Simulation summary

DFT-r2SCAN run on Gd2PdSi3 (P6/mmm) finished: E_above_hull = 0.0 meV/atom, E_coh = 5.29 eV atom⁻¹, DOS at EF = 0.37 per eV per atom, band-structure Sommerfeld coefficient γ_band = 5.28 mJ/(mol K²), volumetric mass density = 7.05 g/cm3
r²SCAN+rVV10 run on Ta3Te4S2 (C2/m) finished: E_above_hull = 37 meV/atom, E_coh = 5.25 eV atom⁻¹, DOS at EF = 0.32 per eV per atom, band-structure Sommerfeld coefficient γ_band = 6.75 mJ/(mol K²), volumetric mass density = 8.22 g/cm3, E_form (SOC) = -0.671 eV atom⁻¹
DFT-r2SCAN run on Hf8In (I4/mmm) finished: E_above_hull = 19 meV/atom, E_coh = 5.99 eV atom⁻¹, DOS at EF = 0.84 per eV per atom, band-structure Sommerfeld coefficient γ_band = 17.82 mJ/(mol K²), volumetric mass density = 12.84 g/cm3, E_form (SOC) = -0.064 eV atom⁻¹
DFT-r2SCAN run on Pd2Pt6Sn (P42/mnm) finished: E_above_hull = 0.0 meV/atom, E_coh = 5.28 eV atom⁻¹, DOS at EF = 0.92 per eV per atom, band-structure Sommerfeld coefficient γ_band = 19.53 mJ/(mol K²), volumetric mass density = 17.8 g/cm3, E_form (SOC) = -0.199 eV atom⁻¹
DFT-r2SCAN run on Sc5Sn4 (P63/mcm) finished: E_above_hull = 42 meV/atom, E_coh = 4.38 eV atom⁻¹, DOS at EF = 0.66 per eV per atom, band-structure Sommerfeld coefficient γ_band = 13.86 mJ/(mol K²), volumetric mass density = 5.60 g/cm3, E_form (SOC) = -0.692 eV atom⁻¹
DFT-r2SCAN run on ordered Sc7Hf0.5Zr0.5 (Amm2) finished: E_above_hull = 12 meV/atom, E_coh = 4.27 eV atom⁻¹, DOS at EF = 0.86 per eV per atom, band-structure Sommerfeld coefficient γ_band = 16.16 mJ/(mol K²), volumetric mass density = 3.80 g/cm3, E_form (SOC) = 0.008 eV atom⁻¹
DFT-r2SCAN run on FeNi9Sn2 (P4/mmm) finished: E_above_hull = 19 meV/atom, E_coh = 4.54 eV atom⁻¹, DOS at EF = 0.43 per eV per atom, band-structure Sommerfeld coefficient γ_band = 12.2 mJ/(mol K²), volumetric mass density = 9.47 g/cm3, E_form (SOC) = -0.114 eV atom⁻¹
DFT-r2SCAN run on Sr16Cu8O16(BO3)(CO3)7 (P1) finished: E_above_hull = 22 meV/atom, E_coh = 5.47 eV atom⁻¹, DOS at EF = 0.06 per eV per atom, band-structure Sommerfeld coefficient γ_band = 10.1 mJ/(mol K²), volumetric mass density = 4.88 g/cm3
DFT-r2SCAN run on Sc4InSiN2 (P-6m2) finished: E_above_hull = 108 meV/atom, E_coh = 5.44 eV atom⁻¹, DOS at EF = 0.42 per eV per atom, band-structure Sommerfeld coefficient γ_band = 7.92 mJ/(mol K²), volumetric mass density = 4.53 g/cm3
DFT-r2SCAN run on Ca2Pd6As (R-3m) finished: E_above_hull = 0.0 meV/atom, E_coh = 4.23 eV atom⁻¹, DOS at EF = 0.27 per eV per atom, band-structure Sommerfeld coefficient γ_band = 5.67 mJ/(mol K²), volumetric mass density = 8.14 g/cm3
DFT-r2SCAN run on Mn2TiGa (P4/mmm) finished: E_above_hull = 10 meV/atom, E_coh = 3.77 eV atom⁻¹, DOS at EF = 0.41 per eV per atom, band-structure Sommerfeld coefficient γ_band = 3.88 mJ/(mol K²), volumetric mass density = 6.95 g/cm3
DFT-r2SCAN run on CdPtSbO6 (P-31c) finished: E_above_hull = 72 meV/atom, E_coh = 4.01 eV atom⁻¹, DOS at EF = 0.41 per eV per atom, band-structure Sommerfeld coefficient γ_band = 8.73 mJ/(mol K²), volumetric mass density = 7.71 g/cm3, E_form (SOC) = -1.094 eV atom⁻¹